DFT results

With DFT-PBE, we obtain for Co6Ge2LiP2Si2 (P6/mmm, hexagonal) a conventional cell volume of 155.2 Å³ and a number of atoms in the cell of 13.

Calculations on La2InCuSi2 (P-6m2) with vdW-DF-cx yield a cell volume V (6 atoms) of 138.4 Å³.

Calculations on Nb2SiTe4 (P21/c) with DFT-r2SCAN yield a volume of the conventional unit cell (Z = 2) of 384.6 Å³ and a volume per atom of 27.47 Å³.

With SevenNet-l3i5 (machine-learned potential), we obtain for GaInO3 (I4/mcm, tetragonal) a volume of the unit cell of 223.6 Å³ and a number of atoms in the cell of 20.

Calculations on RhCu2Al (P4/mmm) with DFT-PBE yield a volume of the conventional unit cell of 52.06 Å³, a number of atoms in the cell of 4 and a volume per atom of 13.02 Å³.

With rVV10, we obtain for BiNiTe (P3m1, trigonal) a volume of the unit cell of 74.86 Å³ and a number of atoms in the cell of 3.

Calculations on AgCu2Ga5 (Cm, monoclinic) with DFT-PBEsol yield a cell volume of 246.2 Å³ and a number of atoms in the cell of 16.

With r2SCAN+rVV10, we obtain for AlTaWO7 (P21/c) a volume of the unit cell (Z = 8) of 852.8 Å³.